According to r2SCAN+U and HSE06, Zn2FeTa2O8 [C2/c] has a highest longitudinal-optic (LO) polar mode frequency of 847 cm⁻¹. At the r2SCAN and r2SCAN+rVV10 level, CsH3PO3F [P21/c] shows a highest longitudinal-optic (LO) polar mode frequency of 2832 cm⁻¹. According to r2SCAN, Os4ThAs12 [Im-3] has a highest longitudinal-optic (LO) polar mode frequency of 265 cm⁻¹. According to r2SCAN and r2SCAN+rVV10, rock-salt KBr [Fm-3m] has a highest longitudinal-optic (LO) polar mode frequency of 169 cm⁻¹. Measurements on it find a zone-centre LO phonon of 166 cm⁻¹. At the r2SCAN and r2SCAN+rVV10 level, AgLaTeSe [P21/c] shows a highest longitudinal-optic (LO) polar mode frequency of 189 cm⁻¹. According to r2SCAN, Nb3Sc11O24 [P1] has a highest longitudinal-optic (LO) polar mode frequency of 810 cm⁻¹. According to r2SCAN and r2SCAN+rVV10, TmTlS2 [R-3m] has a highest longitudinal-optic (LO) polar mode frequency of 296 cm⁻¹. According to r2SCAN and r2SCAN+rVV10, Tl5Se2Br [I4/mcm] has a highest longitudinal-optic (LO) polar mode frequency of 134 cm⁻¹.